DFT results

HISS run on TiNb3S4Se4 (P3m1) (remark: another spin order may be lower) finished: total spin moment = 2.89 μB per formula unit
DFT-PBE run on HgNa₃ (Fm3̄m, #225) finished: total spin moment = 0.00 μB per formula unit
r2SCAN+rVV10 run on Mn₂Pb₂Te₅ (P3̄m1, #164) (remark: another spin order may be lower) finished: total spin moment = 8.18 μB per formula unit
vdW-DF3-opt2 run on TiZrSe₄ (P2/m, #10) finished: total spin moment = 0.00 μB per formula unit
WC run on Ni₈Co₂Rh (C2/m, #12) finished: total spin moment = 9.24 μB per formula unit
hybrid DFT (HSE06) run on Cs2NiO2 (I4/mmm) (remark: other calculations of this phase find no net moment) finished: total spin moment = 2.0 μB per formula unit
DFT (r2SCAN) run on In₂Ca₂SrN₄ (Cmmm, #65) finished: total spin moment = 0.00 μB per formula unit
r2SCAN+D3(BJ)-ATM run on IrAgCuBr₆ (R3, #146) (remark: doubtful: the smearing may have much effect on the result; another spin order may be lower) finished: total spin moment = 0.98 μB per formula unit
DFT (r2SCAN) run on Ni3VSe3S (R3m) finished: total spin moment = 2.92 μB per formula unit
DFT (r2SCAN) run on Ir₂MnMo (P4/mmm, #123) (remark: doubtful) finished: total spin moment = 1.46 μB per formula unit
PBE+U run on Ta₂NiPb₃O₉ (Cm, #8) (remark: another spin order may be lower) finished: total spin moment = 2.00 μB per formula unit
optB86b-vdW run on Au₃I₂Br (C2/m, #12) finished: total spin moment = 0.00 μB per formula unit
r2SCAN+U run on V₂Ca₄O₉ (P2₁/m, #11) finished: total spin moment = 0.00 μB per formula unit
PBE+U run on VLaCaO₄ (Aem2, #39) (remark: another spin order may be lower) finished: total spin moment = 2.00 μB per formula unit
DFT (r2SCAN) run on BiMgIrO6 (P-31c) finished: total spin moment = 0.00 μB per formula unit
DFT (r2SCAN) run on Pd2BiTe (P-6m2) finished: total spin moment = 0.00 μB per formula unit